| formula | symmetry | functional | remark | result |
|---|---|---|---|---|
| InAlBN3 | P3m1 | r2SCAN | - | unit-cell volume (6 atoms) 63.28 Å³ |
| ordered In0.75Al0.25P | R3m | PBE | - | unit-cell volume (hexagonal axes) 603.9 Å³; number of atoms in the cell 24 |
| La2YScGa4 | P4/mmm | PBEsol | - | unit-cell volume (Z = 1) 181.6 Å³ |
| Zr3ZnP | Cmcm | PBEsol | - | unit-cell volume (Z = 4) 383.2 Å³; volume per atom 19.16 Å³ |
| InCl2I | C2/m | rVV10 | - | unit-cell volume 569.6 Å³; number of atoms in the cell 16 |
| CsNpSeF2 | Cmcm | r²SCAN+rVV10 | - | unit-cell volume (Z = 4) 514.4 Å³ |
| Ta | Fd-3m | r2SCAN | - | unit-cell volume 445.6 Å³; number of atoms in the cell 24; volume per atom 18.57 Å³ |
| beta-Ga2Se3 | Cc | r²SCANh | - | unit-cell volume 501.8 Å³; number of atoms in the cell 20 |
| Au3I2Cl | Cmme | r²SCAN+rVV10 | - | unit-cell volume 709.4 Å³; number of atoms in the cell 24; volume per atom 29.56 Å³ |
| Ba2GaSbN | P2_1/m | r²SCAN+rVV10 | - | unit-cell volume 284.6 Å³; number of formula units Z 2 |
| LaPdNi4 | Cmmm | HSE06 | doubtful | unit-cell volume 189.1 Å³; number of formula units Z 2; volume per atom 15.76 Å³ |
| LiBe(SO4)F | C2221 | HSE06 | - | unit-cell volume 378.6 Å³; number of formula units Z 4 |
| NbAsS5 | C2/m | r²SCAN+rVV10 | - | unit-cell volume (Z = 4) 619.9 Å³ |
| TiTaNbN3 | Imm2 | PBEsol | - | unit-cell volume (12 atoms) 121.5 Å³ |
| MgCdSe2 | R3m | PBE | - | unit-cell volume (hexagonal axes) 338.3 Å³; number of formula units Z 3 |
| CrMoO4 | Pnc2 | r²SCAN+U | - | unit-cell volume 126.1 Å³; number of atoms in the cell 12 |
| Li8Al | I4/mmm | HSE03 | - | unit-cell volume 337.5 Å³; number of atoms in the cell 18 |
| SiSn | P63mc | PBEsol | - | unit-cell volume 107.6 Å³; number of atoms in the cell 4; volume per atom 26.91 Å³ |
| Ca2Co5Ge4 | C2/m | PET-OMat-S (machine-learned potential) | - | unit-cell volume (22 atoms) 362.2 Å³; volume per atom 16.46 Å³ |
| CdAl2SnSb4 | I-4 | r2SCAN | - | unit-cell volume 511.7 Å³; number of formula units Z 2 |
| Sr2AuGa3Al4 | P-4m2 | r2SCAN | - | unit-cell volume 210.3 Å³; number of formula units Z 1; volume per atom 21.03 Å³ |
| NiGe | P4/nmm | LDA | - | unit-cell volume 50.30 Å³; number of formula units Z 2 |
| La3Bi2S | P-3m1 | PBEsol | - | unit-cell volume (Z = 1) 188.2 Å³ |
| CdZn3TeS3 | Amm2 | PBEsol | - | unit-cell volume 361.7 Å³; number of formula units Z 2 |
| Al5P2As3 | I-4m2 | PET-OMat-S (machine-learned potential) | - | unit-cell volume 448.5 Å³; number of formula units Z 2 |
| ordered Ge0.25Si0.75O2 | C2/m | rigid-ion Morse (force field) | - | unit-cell volume (24 atoms) 206.6 Å³ |
| LuInC3N6 | R3c | PET-MAD-S 1.6 (machine-learned potential) | - | unit-cell volume (hexagonal axes, Z = 6) 969.4 Å³ |
| B1 CdO | - | PBEsol | - | unit-cell volume (Z = 4) 103.2 Å³ |
| YIr2Si2 | P4/nmm | r2SCAN | - | unit-cell volume 165.7 Å³; number of atoms in the cell 10; volume per atom 16.57 Å³ |
| MgSb5 | P-3m1 | r²SCAN+rVV10 | - | unit-cell volume (72 atoms) 2141 Å³; volume per atom 29.73 Å³ |
| ordered Sn0.5Ge0.5 | P6_3mc | r2SCAN | - | unit-cell volume (4 atoms) 114.9 Å³ |
| NbPt3 | Pmmn | PBEsol | - | unit-cell volume 123.0 Å³; number of formula units Z 2 |